Computed values

Crystal	Space group	Functional	Result
Pd2Cd5Au	Cmmm	r2SCAN+SOC	unit-cell volume 289.7 Å³; number of formula units Z 2
Bi3AsSe3	P21/m	r2SCAN+rVV10	unit-cell volume 416.2 Å³; number of atoms in the cell 14
CoScAs	Pnma	r²SCAN	unit-cell volume 180.7 Å³; number of atoms in the cell 12; volume per atom 15.06 Å³
Sn₃CrP₄	P-1	r2SCAN+rVV10	unit-cell volume 1600 Å³; number of formula units Z 10; volume per atom 20.00 Å³
indium monofluoride	Pm-3m	PBEsol	unit-cell volume (2 atoms) 34.84 Å³; volume per atom 17.42 Å³
IrFe₃Sc₂	R-3m	PBEsol	unit-cell volume (hexagonal axes, Z = 3) 255.2 Å³; volume per atom 14.18 Å³
NiNbSi	Imm2	BEEF-vdW	unit-cell volume (Z = 4) 164.7 Å³
NiMoTiHf	P4mm	PET-OMat-S (machine-learned potential)	unit-cell volume (4 atoms) 63.88 Å³; volume per atom 15.97 Å³